Tl2CuSbS4 (I-42m) by MS-B86bl -> unit cell volume 461.8 Å³, number of atoms in the cell 16
Ag4InSn2Sb (Pmm2) by HSE06 -> unit-cell volume (8 atoms) 177.6 Å³
Ag5Pt (Pmmm) by HSE06 -> conventional cell volume (Z = 1) 102.8 Å³
CsTlCo2Cl6 (C2/c) by r²SCAN+U+rVV10 -> volume of the unit cell (Z = 4) 1160 Å³, volume per atom 29.01 Å³